| Formula | Symmetry | System | Theory | Result |
|---|---|---|---|---|
| orthorhombic O5Sc2Ti | Cmc21 | Ti_i | the study of a defect in HSE06 (with r²SCAN's lattice and size correction) | donor ionisation energy E_C − E_D calculated with HSE06 0.87 eV; deepest defect level from the nearest band edge (HSE06) 2.33 eV |
| Zn2Sn2SbP3 | C2 | interstitial F | the study of a defect in HSE06 (with r²SCAN+rVV10's lattice and size correction) | donor ionisation energy E_C − E_D calculated with HSE06 1.04 eV; E_A − E_VBM of the defect (HSE06) 0.09 eV; deepest defect level from the nearest band edge (HSE06) 0.09 eV |